r2SCAN predicts that scandium metaphosphate (ScP3O9) (Cc) has a bulk elastic modulus of 47 GPa.
r2SCAN predicts that BiMgTaO5 (Pbca) has an E above hull of 41 meV per atom, a cohesive energy of 5.80 eV per atom, a crystal density of 8.01 g/cc and a DFT+SOC formation energy of -2.469 eV per atom.